Calculated properties

We ran DFT (r2SCAN) on the (10-10) surface plane of La2Ni2GeSi (P-6m2) (NiGe-terminated, with NiSi beneath and, on the other side, terminated by 2 La, with NiSi beneath) and found that its γ_avg is 1.56 J/m2 and its half the trace of the mean surface stress tensor (tensile positive) is 0.5 N/m.
We ran DFT (r2SCAN) on the (010) surface plane of Y7Ru2Te2 (Imm2) (Y-terminated, with Y and Y beneath and, on the other side, YTe2-terminated, with Y beneath) and found that its γ_avg is 0.77 J/m2 and its half the trace of the mean surface stress tensor (tensile positive) is 0.3 N/m.
We ran DFT (r2SCAN) on the (101) surface plane of Hf2Pd2InBi (I-42d) (HfBi-terminated, with Pd and HfIn beneath and, on the other side, Pd-terminated, with HfBi, Pd and HfIn beneath) and found that its γ_avg is 1.51 J/m2 and its half the trace of the mean surface stress tensor (tensile positive) is 1.4 N/m.
We ran DFT (r2SCAN) on the (001) surface plane of Hf2Pd2InSb (I-42d) (terminated by 2 Pd, with Hf2InSb beneath and, on the other side, Hf2InSb-terminated, with 2 Pd beneath) and found that its γ_avg is 1.79 J/m2 and its half the trace of the mean surface stress tensor (tensile positive) is 1.9 N/m.
We ran DFT (r2SCAN) on the (0001) surface plane of Sr4Mn3Ge3O15 (P63/m) (terminated by MnO2 (out of Mn3O6), with Sr4Ge3O9 beneath and, on the other side, terminated by Mn2O4 (out of Mn3O6), with Sr4Ge3O9 beneath) and found that its γ_avg is 1.07 J/m2 and its half the trace of the mean surface stress tensor (tensile positive) is 1.3 N/m.
When the (112) surface plane of InPS4 (I-4) (S-terminated, with InP beneath and, on the other side, S-terminated, with 2 S beneath) is calculated with DFT (r2SCAN), the γ_avg is 0.34 J/m2, the filled surface-state position with respect to the VB maximum is 0.50 eV, the offset of the empty surface band minimum below the bulk CBM is 0.23 eV and the half the trace of the mean surface stress tensor (tensile positive) is 0.1 N/m.
When the (20-1) surface plane of Co2Ir (Cm) (CoIr2-terminated, with 3 Co beneath and, on the other side, terminated by 3 Co, with CoIr2 beneath) is calculated with DFT (r2SCAN), the γ_avg is 2.22 J/m2 and the half the trace of the mean surface stress tensor (tensile positive) is 2.3 N/m.
We ran DFT (r2SCAN) on the (10-10) surface plane of MnBe2 (P63/mmc) (terminated by a half-occupied layer of Mn2Be, with 2 Be beneath and, on the other side, terminated by a half-occupied layer of Mn2Be, with Mn2Be beneath) and found that its γ_avg is 2.62 J/m2 and its half the trace of the mean surface stress tensor (tensile positive) is 0.2 N/m.
We ran r2SCAN+rVV10 on the (101) surface of ZrP2S8 (P-4n2) (ending in half a plane of S over S and, on the other side, ending in half a plane of S over P) and found that its γ_avg is 0.26 J/m2 and its half the trace of the mean surface stress tensor (tensile positive) is 0.2 N/m.
When the (11-1) surface of Ba2SrMoO6 (C2/m) (ending in O over 2 Ba and, on the other side, ending in O over SrMoO2) is calculated with DFT (r2SCAN), the γ_avg is 0.78 J/m2, the filled surface-state position with respect to the VB maximum is 0.42 eV and the half the trace of the mean surface stress tensor (tensile positive) is 1.0 N/m.
When the (100) surface plane of CaAu4Al8Si (P4mm) (CaAu2Al4-terminated, with Au2Al4Si beneath and, on the other side, Au2Al4Si-terminated, with CaAu2Al4 beneath) is calculated with DFT (r2SCAN), the γ_avg is 1.24 J/m2 and the half the trace of the mean surface stress tensor (tensile positive) is 1.1 N/m.
When the (100) surface of LaMgNi4 (F-43m) (ending in 2 Ni over La and, on the other side, ending in Mg over 2 Ni) is calculated with DFT (r2SCAN), the γ_avg is 1.47 J/m2 and the half the trace of the mean surface stress tensor (tensile positive) is 1.8 N/m.
When the (001) surface of Ca6Ag3Ge5 (Cm) (ending in Ca over Ag and Ge and, on the other side, ending in CaGe over CaGe, CaGe, CaGe and Ca) is calculated with DFT (r2SCAN), the γ_avg is 0.83 J/m2 and the half the trace of the mean surface stress tensor (tensile positive) is 1.0 N/m.
When the (01-11) surface plane of MgAl2O4 (P3m1) (terminated by 2 Mg (out of Mg2Al), with 6 O (out of 9 O) and 3 O beneath and, on the other side, terminated by 3 O (out of 9 O), with Al (out of Mg2Al) and 3 Al beneath) is calculated with DFT (r2SCAN), the γ_avg is 2.40 J/m2 and the half the trace of the mean surface stress tensor (tensile positive) is 0.1 N/m. In the lab, MgAl2O4 (spinel, Fd-3m) shows a mean surface energy of 1.8 J/m² (surface enthalpy, average over faces, derived indirectly, oxide melt solution calorimetry).
When the (001) surface of Mn2FeAl3 (P4/mmm) (ending in Mn over Al and Mn and, on the other side, ending in Al over Fe) is calculated with DFT (r2SCAN), the γ_avg is 2.25 J/m2 and the half the trace of the mean surface stress tensor (tensile positive) is 0.0 N/m.
When the (011) surface plane of AgGaTeS (I212121) (Ag-terminated, with Te beneath and, on the other side, S-terminated, with Ga beneath) is calculated with r2SCAN+rVV10, the γ_avg is 0.41 J/m2 and the half the trace of the mean surface stress tensor (tensile positive) is 0.2 N/m.